| formula | symmetry | system | functional | remark | result |
|---|---|---|---|---|---|
| AgTa4S8 | P63/mmc | - | r2SCAN | - | ε2^inter(0.5 eV) 22; ε2^inter(0.75 eV) 9.7; ε2^inter(1 eV) 6.5; ε2^inter(1.25 eV) 2.5; ε2^inter(1.5 eV) 1.7; ε2^inter(2 eV) 2.0 |
| Y₂MgNiO₆ | R3̄ | - | r2SCAN+U shifted to the HSE06 gap | - | refractive index in the long-wavelength limit 2.31; electronic part of the relative permittivity (εel) 5.33; real part of the complex refractive index at 589 nm 2.46; Δn(λ → ∞) 0.031; birefringence at 589 nm 0.031; Abbe number (νd) 10 |
| Ca₃Cu₂V₃O₁₂ | I4₁/acd | - | r2SCAN+U | - | Ca 3d PDOS at EF (states/eV/Ca atom) 0.007; Cu 3d PDOS at EF (states/eV/Cu atom) 1.53; V 3d PDOS at EF (states/eV/V atom) 0.19; O 2p PDOS at EF (states/eV/O atom) 0.058 |
| luzonite Ga₀.₇₅Al₀.₂₅As | P4̄3m | - | r2SCAN | - | formation energy relative to the convex hull 3 meV atom⁻¹; cohesive energy 3.44 eV atom⁻¹; calculated density 4.88 g/cm3 |
| film of K₃OI(100) (Pm3̄m) on boron phosphide (100) (F4̄3m) | - | - | r2SCAN+rVV10 | - | minimum distance across the interface d_min 1.54 angstrom; interface dipole -3.05 eV |
| ordered Mg₀.₅Cd₀.₅GeAs₂ | I4̄ | carbon substitutional on arsenic (C_As) | r2SCAN+rVV10 with HSE06 band edges | - | acceptor level (0/-) above Ev 0.02 eV; acceptor level (0/-) below Ec 1.09 eV |
| MoCrSi₄ | C2/m | - | r2SCAN | - | dNN(Si–Si) 2.50 angstrom; Cr–Si nearest-neighbor distance 2.51 angstrom; Mo–Si nearest-neighbor distance 2.58 angstrom |
| WGeAs | C2/m | - | r2SCAN | - | total DOS at the Fermi energy calculated with SOC 0.11 per eV per atom |
| Pb₂CdI₆ | P3̄1m | - | rVV10 | - | lowest ω_opt(Γ) (< 0 if imaginary) 16.77 cm^-1 |
| molybdenum diselenide (0001) (P6₃/mmc)/Ca₄Sb₂O(001) (I4/mmm) heterointerface | - | - | r2SCAN+rVV10 with HSE06 band edges | - | valence band offset ΔEv (positive if lower in Ca₄Sb₂O) -0.94 eV; conduction band offset ΔEc (positive if lower in Ca₄Sb₂O) -0.90 eV |
| YCoB₅O₁₀ | P2₁/c | - | r2SCAN+U | - | magnetic moment on the cobalt atom 2.62 μB |
| 4H-SiC | - | boron–magnesium complex (B_C–Mg_Si) | HSE06 | B_C–Mg_Si can rearrange into a lower defect | double acceptor level (-/2-) above Ev 1.87 eV; double acceptor level (-/2-) below Ec 1.27 eV; triple acceptor level (2-/3-) above Ev 3.05 eV; triple acceptor level (2-/3-) below Ec 0.09 eV |